Simulation summary

Formula; Symmetry; Method; Result
Ca4GeSi; Cmmm, #65; DFT-r2SCAN; volume of the unit cell (12 atoms) 425.5 Å³
GaAlAs2; F-43m; GFN1-xTB (tight binding); "unit-cell volume 1460 Å³; number of formula units Z 16; volume per atom 22.81 Å³"
AlB2-type HfB2; P6/mmm, #191; PBE+D3; unit cell volume (3 atoms) 29.16 Å³
InSc3BaN2; P4/nmm, #129; DFT-r2SCAN; "volume of the conventional unit cell (14 atoms) 282.0 Å³; volume per atom 20.14 Å³"
Ga3AuBa; I4mm, #107; DFT-PBEsol; "unit-cell volume 219.9 Å³; number of formula units Z 2; volume per atom 21.99 Å³"
Bi2O3; P-421c; r2SCAN+rVV10; cell volume V (Z = 4) 334.4 Å³
WFe7Al18Si4; R3; DFT-r2SCAN; "unit cell volume (hexagonal axes, Z = 3) 1257 Å³; volume per atom 13.97 Å³"
Zn3CdTeSe2S; Cm; DFT-PBEsol; "conventional cell volume 388.3 Å³; number of atoms in the cell 16"
In4BAl3N8; Cm, #8; PET-MAD-S 1.6 (machine-learned potential); unit cell volume (32 atoms) 393.8 Å³
NiCoB2; Pmn21, #31; DFT-PBE; cell volume (Z = 2) 63.47 Å³
ScGaAg2S4; I-4, #82; DFT-PBEsol; "unit cell volume 353.2 Å³; number of formula units Z 2"
YCuZnGe2; I-4m2; DFT-r2SCAN; "unit cell volume 175.0 Å³; number of formula units Z 2"